DFT results

| Compound | Space group | Method | Remark | Result |
|---|---|---|---|---|
| AlGaSe₂Te | R3m, rhombohedral | r²SCAN+D3(BJ) | - | volume of the conventional unit cell (hexagonal axes) 372.8 Å³; number of formula units Z 3; volume per atom 24.85 Å³ |
| LaAlTa₂O₈ | C2, monoclinic | SevenNet-0 (machine-learned potential) | - | conventional cell volume (Z = 2) 328.6 Å³ |
| Cs₃RhF₆ | C2/m, monoclinic | HSE | - | volume of the unit cell (Z = 2) 434.4 Å³ |
| C₅Si₇ | P3m1, trigonal | MACE-MPA-0 (machine-learned potential) | - | unit cell volume (Z = 1) 141.9 Å³ |
| Y₂ZrN₃ | C2/m, monoclinic | GGA-PBEsol | - | unit cell volume 159.4 Å³; number of formula units Z 2 |
| FeAsO₄ | C222₁, orthorhombic | r²SCAN | - | cell volume (Z = 4) 387.8 Å³ |
| wurtzite GaAs | - | PET-MAD-S 1.6 (machine-learned potential) | - | unit cell volume 91.36 Å³; number of formula units Z 2 |
| Li₃TbBi₂ | P3̄m1, trigonal | r²SCAN | - | cell volume (Z = 1) 136.3 Å³; volume per atom 22.72 Å³ |
| Pt₃RhO₅ | P1, triclinic | r²SCAN | - | cell volume V 445.3 Å³; number of formula units Z 4 |
| KLa₂FeO₆ | R3̄, rhombohedral | MACE-MPA-0 (machine-learned potential) | - | unit cell volume (hexagonal axes, Z = 3) 450.4 Å³ |
| V₄Mo₂MnFe | Pmm2, orthorhombic | r²SCAN | doubtful: the cells may be in different spin or electronic states, so their differences needn't come from the stated change | cell volume V (Z = 1) 103.8 Å³ |
| MgZnO₂ | P4/mmm, tetragonal | DFT-LDA | - | cell volume 36.95 Å³; number of formula units Z 1 |